Simulation summary

[HSE] KMnPO4 (space group P-1): computed energy gap = 4.75 eV
[r²SCAN] Cd3Mg2TeS4 (space group No. 119): bulk modulus B = 55 GPa
[PBE0] monoclinic hafnium dioxide (space group No. 14), La–La complex (La(Hf)–La(Hf)) (remark: the host may rearrange around La_Hf–La_Hf(0)): E_bind ((La(Hf)-La(Hf))⁰ from La(Hf)⁰ + La(Hf)⁰, > 0 is attractive) = 0.84 eV
[r²SCAN] AlRuFeNb (space group No. 216) (remark: without LO-TO splitting): ω_max(Γ) = 324 cm⁻¹